{"formula": "zinc-blende BeSe", "sg": "F-43m", "xc": "LDA", "cell volume V (Z = 4) [Å³]": 132.1}
{"formula": "Ba4GeO8Si", "sg": "Pmn2_1", "xc": "SevenNet-0 (machine-learned potential)", "cell volume V [Å³]": 481.4, "number of formula units Z": 2}
{"formula": "Cu11O28WY12", "sg": "P1", "xc": "r2SCAN+U", "cell volume V (Z = 1) [Å³]": 749.8, "volume per atom [Å³]": 14.42}
{"formula": "Ag2Au4In", "sg": "Cm", "xc": "r²SCAN", "cell volume V (Z = 2) [Å³]": 251.4}
{"formula": "BeF4Sr", "sg": "I4_1/amd", "xc": "r2SCAN0", "cell volume V [Å³]": 325.2, "number of formula units Z": 4}
{"formula": "Ni8Sb", "sg": "I4/mmm", "xc": "r²SCAN", "cell volume V [Å³]": 205.6, "number of formula units Z": 2}
{"formula": "AsB2Ga2Sb3", "sg": "R3m", "xc": "PBEsol", "cell volume V (hexagonal axes, Z = 3) [Å³]": 516.5}
{"formula": "Br2Cl3Fr2Na3", "sg": "Cm", "xc": "PBEsol", "cell volume V [Å³]": 643.1, "number of formula units Z": 2}
{"formula": "C2Ge3Si5", "sg": "I-4m2", "xc": "PET-OMAD-S (machine-learned potential)", "cell volume V [Å³]": 322.8, "number of formula units Z": 2}
{"formula": "Ag3TmZn2", "sg": "C222_1", "xc": "r²SCAN", "cell volume V [Å³]": 419.5, "number of formula units Z": 4, "volume per atom [Å³]": 17.48}
{"formula": "In2MgSe4", "sg": "Fd-3m", "xc": "AM05", "cell volume V [Å³]": 1451, "number of formula units Z": 8}
{"formula": "C3NV2Zr2", "sg": "R-3m", "xc": "PBEsol", "cell volume V (hexagonal axes, 24 atoms) [Å³]": 254.2}
{"formula": "BC8 Ge", "xc": "LDA", "cell volume V (16 atoms) [Å³]": 326.1}
{"formula": "1T-PtS2", "sg": "P-3m1", "xc": "r2SCAN+D3(BJ)", "cell volume V (Z = 1) [Å³]": 55.60, "volume per atom [Å³]": 18.53}
{"formula": "CsSbSe2", "sg": "P2_1/c", "xc": "HSEsol", "cell volume V [Å³]": 559.4, "number of formula units Z": 4}
{"formula": "Ca6Ni3Pd2Rh", "sg": "Immm", "xc": "HISS", "cell volume V (Z = 2) [Å³]": 498.8, "volume per atom [Å³]": 20.78}
{"formula": "diamond cubic Si", "sg": "Fd-3m", "xc": "r2SCAN+rVV10", "cell volume V (8 atoms) [Å³]": 160.6, "volume per atom [Å³]": 20.07}
{"formula": "Li4AgI5", "sg": "R3m", "xc": "vdW-DF-C09", "cell volume V (hexagonal axes, 30 atoms) [Å³]": 997.0}
{"formula": "KNaO6OsRu", "sg": "R-3", "xc": "r2SCAN+rVV10", "cell volume V (hexagonal axes, 180 atoms) [Å³]": 2318}
{"formula": "CdHgZn2Te4", "sg": "R3m", "xc": "SOGGA", "cell volume V (hexagonal axes, 24 atoms) [Å³]": 737.1}
{"formula": "AuLaP2Zn", "sg": "P3m1", "xc": "PET-OMat-S (machine-learned potential)", "cell volume V [Å³]": 105.4, "number of formula units Z": 1}
{"formula": "AuNb8", "sg": "I4/mmm", "xc": "SevenNet-0 (machine-learned potential)", "cell volume V (Z = 2) [Å³]": 329.3, "volume per atom [Å³]": 18.30}
{"formula": "zinc-blende AlP", "xc": "HSEsol", "cell volume V (8 atoms) [Å³]": 162.2}
{"formula": "LaLu2O6Y", "sg": "Pm", "xc": "PBE", "cell volume V [Å³]": 141.7, "number of atoms in the cell": 10}
{"formula": "MoSCl3", "sg": "C2/c", "xc": "r2SCAN+D4", "cell volume V [Å³]": 960.8, "number of formula units Z": 8}
{"formula": "Nb5Si3", "sg": "I4/mcm", "xc": "RPBE", "cell volume V [Å³]": 527.0, "number of atoms in the cell": 32, "volume per atom [Å³]": 16.47}
{"formula": "CdPbSe2", "sg": "P-4m2", "xc": "PBEsol", "cell volume V (Z = 1) [Å³]": 133.2, "volume per atom [Å³]": 33.31}
{"formula": "Cd3Se4Sn2Te", "sg": "I4mm", "xc": "LDA", "cell volume V [Å³]": 485.1, "number of atoms in the cell": 20}
{"formula": "PtS6SnTa", "sg": "Cm", "xc": "rVV10", "cell volume V [Å³]": 390.0, "number of atoms in the cell": 18}
{"formula": "Ba3Mg4Pd4", "sg": "Immm", "xc": "r²SCAN", "cell volume V (22 atoms) [Å³]": 557.9}
{"formula": "SrAl2B2Se7", "sg": "R32", "xc": "MACE-MPA-0 (machine-learned potential)", "cell volume V (hexagonal axes, Z = 3) [Å³]": 1131}
{"formula": "CeNpOP", "sg": "Cmc2_1", "xc": "r2SCAN+rVV10", "cell volume V [Å³]": 365.3, "number of formula units Z": 4}